Computed values

r2SCAN+D3(BJ) predicts that triclinic AsOF (space group P-1, no. 2) (at 4 GPa) has a maximum first-shell bond length around fluorine of 1.775 angstrom and a volume change of -15.88 %.
HSE06+D3 gives ScSeF (space group C2/m) (+1.5% biaxial strain in the (001) plane) a maximum first-shell bond length around fluorine of 2.189 angstrom and a strain component in the direction normal to (001) of -1.396 %.